First-principles data

the calcium gallium phosphide Ca3Ga2P4 [Pnnm] was studied in HSE, where its computed direct band gap equals 1.34 eV and its computed fundamental gap including spin–orbit effects equals 1.33 eV.
(C4H10O2N)Cl·H2O [P1] was studied in HSE, where its computed direct band gap equals 6.63 eV and its computed fundamental gap including spin–orbit effects equals 6.60 eV.